DFT results

Sr5In4Bi5 (P4nc) by r2SCAN+rVV10 -> band centre from the Fermi level (filled shells, Bi 6p) -1.67 eV